First-principles data

formula; space group; case; method; relative change in the (0001) interplanar spacing [%]
HfMoSi2C4; P3m1; -2% biaxial strain in the (0001) plane; DFT (r2SCAN); 1.122
InAl3S4; P63mc; +2% biaxial strain in the (0001) plane; HSE06+D3; -0.954
rhombohedral ordered Hg₀.₂₅Zn₀.₇₅S₀.₅Se₀.₅; R3m, #160; biaxially strained by +2% in the (0001) plane; hybrid DFT (HSE06); -1.246
rhombohedral Pb₂CdSn₂S₅; R-3m, #166; biaxially strained by +0.75% in the (0001) plane; DFT (r2SCAN); -0.792
15R-zinc sulfide; -; biaxially strained by +3% in the (0001) plane; DFT (r2SCAN); -1.771
2H-aluminum phosphide; -; biaxially strained by +1% in the (0001) plane; DFT (r2SCAN); -0.457
trigonal HfPt₄Se₉Te; P3m1, #156; biaxially strained by +2.4% in the (0001) plane; r2SCAN+D3(BJ); -3.797
Nb2CSe2; R-3m; -2% biaxial strain in the (0001) plane; r2SCAN+D3(BJ); 1.535